Simulation summary

Np3Ag2NaS8 in R3m by r2SCAN+rVV10 => unit cell volume (hexagonal axes, Z = 3) 1036 Å³, volume per atom 24.66 Å³
Zn2AuBaSi in I4mm by HSE => unit cell volume (10 atoms) 217.5 Å³, volume per atom 21.75 Å³
Sr2PbMnO6 in P-3m1 by CHGNet 0.3.0 (machine-learned potential) (remark: not the ground state) => unit cell volume (Z = 1) 153.2 Å³
Sc2Co2In in Cmmm by r²SCAN => unit cell volume 176.3 Å³, number of formula units Z 2
AlGaAgCuO4 in I-4 by GGA-PBEsol => unit cell volume 193.0 Å³, number of formula units Z 2, volume per atom 12.06 Å³
In3GaAs4 in Pmm2 by PET-OMat-S+D3(BJ) (machine-learned potential) => unit cell volume 216.7 Å³, number of formula units Z 1
Ca6AsP2Cl3 in C2/m by r2SCAN+rVV10 => unit cell volume (24 atoms) 609.8 Å³, volume per atom 25.41 Å³
ordered BeSiAs0.5P1.5 in Pm by SevenNet-0 (machine-learned potential) => unit cell volume (8 atoms) 137.2 Å³
wurtzite-derived orthorhombic zinc tin nitride in Pna21 by GGA-PBEsol => unit cell volume (16 atoms) 214.1 Å³, volume per atom 13.38 Å³
cadmium telluride in C2 by GGA-PBEsol => unit cell volume (12 atoms) 363.7 Å³
AgZn2AlSe4 in I-42m by r²SCAN => unit cell volume 378.6 Å³, number of formula units Z 2
Zr3C2Sb in P63/mmc by r²SCAN => unit cell volume 195.8 Å³, number of atoms in the cell 12
Zn4CuPt in C2/m by r2SCAN+SOC => unit cell volume 162.4 Å³, number of atoms in the cell 12
ordered CdTe0.5Se0.5 in R3m by r2SCAN+rVV10 => unit cell volume (hexagonal axes) 376.9 Å³, number of atoms in the cell 12, volume per atom 31.41 Å³
AlCsS2 in C2/c by r2SCAN+rVV10 => unit cell volume 1772 Å³, number of formula units Z 16
SnGaCu6 in P-6m2 by r²SCAN => unit cell volume (8 atoms) 105.0 Å³, volume per atom 13.12 Å³
SnAu in R-3m by GGA-PBE => unit cell volume (hexagonal axes) 144.4 Å³, number of atoms in the cell 6
ordered KAl0.5In0.5Te2 in I-42m by HSE => unit cell volume (16 atoms) 547.3 Å³
tantalum(V) nitride in Cmcm by rVV10 => unit cell volume (32 atoms) 423.7 Å³
tetragonal YLiO2 by r2SCAN+U => unit cell volume 204.3 Å³, number of formula units Z 4
SnCrF7 in P21 by r2SCAN+U+rVV10 => unit cell volume 928.1 Å³, number of formula units Z 8
PuCe3Rb4Se8 in R-3m by r2SCAN+rVV10 => unit cell volume (hexagonal axes, Z = 3) 1567 Å³
Sc9GaY2N12 in C2/m by GGA-PBE => unit cell volume 575.3 Å³, number of formula units Z 2
Mn2CuF6 in C2/m by r2SCAN+U => unit cell volume (Z = 2) 219.6 Å³
ordered Cd0.125Mg0.875S0.75Se0.25 in P3m1 by GGA-PBEsol => unit cell volume 378.9 Å³, number of atoms in the cell 16
Ni2Hf3Si2Ge2 in Cm by PET-OMat-S (machine-learned potential) => unit cell volume (18 atoms) 282.9 Å³
TiCeO4 in P2/c by r²SCAN => unit cell volume 144.2 Å³, number of atoms in the cell 12, volume per atom 12.02 Å³
GaNaFr2P2 in Ibam by r2SCAN+rVV10 => unit cell volume 716.6 Å³, number of formula units Z 4
AlGaIn2Sb3As in Amm2 by MACE-MPA-0 (machine-learned potential) => unit cell volume 997.7 Å³, number of formula units Z 4
Al3Mo2V4 in C2/m by r²SCAN => unit cell volume 261.4 Å³, number of formula units Z 2, volume per atom 14.52 Å³
Sn2CuAu in P-3m1 by PET-OMAD-S (machine-learned potential) => unit cell volume (4 atoms) 81.10 Å³
ReC2 in P63/mmc by r²SCAN => unit cell volume (6 atoms) 58.04 Å³